DFT results

We ran r2SCAN+rVV10 on PtS2 (platinum disulfide) (space group R-3m, no. 166) (at 300 K) and found that its heat-carrier mean free path (median) is 370 nm, its median vg of heat-carrying phonons is 3.1 km/s and its median phonon scattering time for heat-carrying modes is 76 ps.
We ran r2SCAN+U on Zn2MnSbO6 (space group P1) (at 300 K) and found that its heat-carrier mean free path (median) is 47 nm, its median vg of heat-carrying phonons is 3.3 km/s and its median phonon scattering time for heat-carrying modes is 13 ps.